LaFeCo (Imma, no. 74) by r2SCAN => volume of the unit cell 207.1 Å³, number of formula units Z 4
V2Pd (Fmmm, no. 69) by r2SCAN => unit cell volume 164.9 Å³, number of formula units Z 4
Pb4S3Te (C2/m, no. 12) by PBEsol => volume of the unit cell 439.0 Å³, number of formula units Z 2
Co2AlSi (P21) by r2SCAN => unit cell volume 89.68 Å³, number of formula units Z 2
RbMnP (P4/nmm, no. 129) by rev-vdW-DF2 (remark: doubtful: this method may have relaxed the cell to another structure than the given one) => unit cell volume 169.5 Å³, number of atoms in the cell 6, volume per atom 28.25 Å³
zinc-blende SiSn by PBE => unit cell volume 222.5 Å³, number of atoms in the cell 8, volume per atom 27.81 Å³
Ge2BiSbTe5 (Cm, no. 8) by PET-MAD-S 1.6 (machine-learned potential) => volume of the unit cell 590.4 Å³, number of atoms in the cell 18
Be2SnPbSb4 (I-4, no. 82) by PET-OMAD-S (machine-learned potential) => volume of the unit cell (16 atoms) 448.3 Å³
TiMn2GaC2 (P6_3/mmc, no. 194) by r2SCAN => unit cell volume 131.8 Å³, number of atoms in the cell 12
Nb2WGe2 (P4/mbm, no. 127) by HSE06 => volume of the unit cell 160.0 Å³, number of formula units Z 2
Ta3MoW4B4 (Amm2, no. 38) by r2SCAN => unit cell volume 305.8 Å³, number of formula units Z 2, volume per atom 12.74 Å³
Mo2RhS2Se4 (P3m1, no. 156) by rVV10 => unit cell volume (Z = 1) 189.8 Å³
diiodine pentoxide (C2, no. 5) by r2SCAN => cell volume V (Z = 2) 213.4 Å³
FeNiHgPb (P4mm) by PBEsol => cell volume (4 atoms) 66.44 Å³
Na3LiHf2Te6 (C2/m, no. 12) by r2SCAN+rVV10 => conventional cell volume 679.2 Å³, number of formula units Z 2, volume per atom 28.30 Å³
TaSn2 (I4/mcm, no. 140) by r2SCAN-L => conventional cell volume 270.5 Å³, number of formula units Z 4
CuSe2Cl (P21/c) by r2SCAN+rVV10 => unit cell volume 372.3 Å³, number of formula units Z 4
Mo6Cr7 (R-3m, no. 166) by r2SCAN => volume of the unit cell (hexagonal axes, 39 atoms) 525.3 Å³
Ga2GeTe (Pmn2_1, no. 31) by MACE-MPA-0 (machine-learned potential) => unit cell volume 218.5 Å³, number of atoms in the cell 8
Ni3PdCu (C2/m) by r2SCAN => unit cell volume (Z = 4) 233.6 Å³, volume per atom 11.68 Å³
Sr2LaNbO6 (P4/mmm, no. 123) by PBE => cell volume 164.7 Å³, number of formula units Z 1
TiTaN3 (Ibca) by r2SCAN => cell volume V 887.2 Å³, number of formula units Z 16
Au2AgZn4 (R-3m, no. 166) by GAM => unit-cell volume (hexagonal axes) 387.1 Å³, number of formula units Z 3
Sr3V2MoGe3 (Pmmn) by r2SCAN => volume of the conventional unit cell (Z = 2) 446.0 Å³